Calculated properties

Crystal; Symmetry; System; Theory; Remark; Transition level above valence band (+2/0) [eV]; Transition level below conduction band (+2/0) [eV]
monoclinic Ti2In2O7; C2/m, no. 12; missing O atom (v_O), direct coordinates 0 0 0.5, Wyckoff symbol 2c; HSE06 hybrid DFT; further charges may be stable; 3.85; 1.01